Within PBEsol, Ir4SnPb3 (Imm2) is found to have a unit cell volume of 323.6 Å³ and a number of atoms in the cell of 16. Within PBEsol, Ba2GaSbO6 (Fm-3m) is found to have a volume of the conventional unit cell of 520.0 Å³ and a number of atoms in the cell of 40. V5Ru (Cmmm) was studied in PET-MAD-S 1.6 (machine-learned potential), where its unit cell volume equals 158.7 Å³ and its number of atoms in the cell equals 12. Within r2SCAN, MgLuNS (P4/mmm) is found to have a unit-cell volume (4 atoms) of 62.09 Å³. Sc(AsF6)F2 (P2_1) was studied in r2SCAN+rVV10, where its unit cell volume equals 290.6 Å³ and its number of formula units Z equals 2. TiTaCo2 (P4/mmm) was studied in SevenNet-0 (machine-learned potential), where its unit cell volume (Z = 1) equals 54.60 Å³. Within r2SCAN, β-silver gallium oxide is found to have a unit-cell volume (16 atoms) of 217.9 Å³. Within PET-OMat-S (machine-learned potential), KCsMg2P2 (P4mm) is found to have a unit cell volume of 168.4 Å³ and a number of formula units Z of 1.